Simulation summary

[r²SCAN+U] hexagonal FeScO3: unit-cell volume (Z = 6) = 333.9 Å³